DFT results

Formula & Space group & System & Method & Remark & Surface energy [J m⁻²] \\
\hline
CdZn2S3 (310) surface & C222_1 & - & r2SCAN & - & 0.50 \\
ordered Ba0.5Sr0.5O (10-14) surface & R-3m & - & r2SCAN & - & 0.47 \\
La2ZnO4 (010) surface & C2/m & top layer La2ZnO4, then La2ZnO4 & r2SCAN & - & 0.76 \\
Fe2CoNi3 (010) surface & Cmmm & slab thickness = 15.7 Å & HSE06 & doubtful: it includes the strain energy of another functional's geometry & 2.31 \\
alpha-Ba2ZrF8 (012) surface & - & - & r2SCAN+rVV10 & - & 0.66 \\
bismuth sulphide (0001) surface & R-3c & slab thickness = 9.3 Å & r2SCAN & - & 0.34 \\
Chevrel-phase SmMo6S8 (11-20) surface & - & top layer a half-occupied layer of S, then a half-occupied layer of S and Mo & r2SCAN & - & 0.59 \\
Heusler ScPd2Sn (110) surface & - & top layer ScPd2Sn, then ScPd2Sn & r2SCAN & - & 1.21 \\
KIrAs & P4/nmm & (001) surface & r2SCAN+rVV10 & - & 0.20 \\
V3Ni10Si & C2/m & (001) surface & r2SCAN & - & 1.97 \\
LiMgGeSi2N5 (20-1) surface & P2_1 & - & r2SCAN & - & 1.59 \\
Hf2ZrTaFe8 & P3m1 & (11-21) surface & r2SCAN & - & 2.69 \\
SrIr2Ge2 & I4/mmm & (100) surface, 4.2 Å film & HISS & doubtful: it includes the strain energy of another functional's geometry & 1.59 \\
WMoSi4 & P4/mmm & (102) surface & r2SCAN & - & 2.48 \\